First-principles data

crystal; space group; functional; result
Bi₂SnTe₄; Cccm; GFN1-xTB (tight binding); "unit-cell volume 850.8 Å³; number of atoms in the cell 28"
O₂Ti(B); -; PBE; "volume of the conventional unit cell 293.3 Å³; number of formula units Z 8"
Ag₂MgSi₂Sr; P3̄m1; LDA; cell volume V (6 atoms) 117.3 Å³
AgCaCl₆U; P6̄; r2SCAN+rVV10; unit cell volume (Z = 1) 203.7 Å³
Br₃Mg₂PSn; P4/mmm; r2SCAN; "cell volume (7 atoms) 179.3 Å³; volume per atom 25.62 Å³"
HfN₄Ti₃; P4/mmm; r2SCAN; "volume of the conventional unit cell 81.01 Å³; number of formula units Z 1"
NaS₂Y; R3̄m; PET-OMAD-S (machine-learned potential); "conventional cell volume (hexagonal axes) 265.1 Å³; number of atoms in the cell 12"
NiCuP2; P-3m1; PBEsol; "volume of the conventional unit cell (Z = 1) 51.95 Å³; volume per atom 12.99 Å³"